Simulation summary

tetragonal CuGaGeTe$_4$ (space group I$\bar{4}$) / r2SCAN+rVV10 / elastic constant C$_{16}$ 0.2 GPa
tetragonal AgMg$_2$InTe$_4$ (space group I$\bar{4}$2m), gap: HSE06, wavelength: 589, thickness: 500 / r2SCAN+rVV10 / calculated Kane energy at the minimum direct band gap 9.19 eV
monoclinic Mg$_2$ZnS$_3$ (space group Cc) / DFT-HSE06 / smallest vertical energy difference, up to 5 eV, between the electron band and the next band near the conduction band edge in HSE06 1.24 eV
orthorhombic chromium trioxide (space group Pnma) / r2SCAN+rVV10 / compression modulus 26 GPa
trigonal W$_2$Mo$_2$S$_7$Se (space group P3m1), -1.5% isotropic strain within the (0001) plane / rVV10 / cell volume per atom 18.5 Å^3/atom
monoclinic BaRhSn (space group P2$_1$/c) / DFT-r2SCAN / ρλ along the worst axis 61.2 ×10⁻¹⁶ Ω m²
LiSc2CoC4 (space group Immm) / DFT-r2SCAN / density 4.01 g/cm³ / cohesive energy 5.87 eV per atom / density of states at the Fermi energy 0.242 per eV per atom
LaNiGa (space group P21/c) / DFT-r2SCAN / calculated E$_g$ 0.00 eV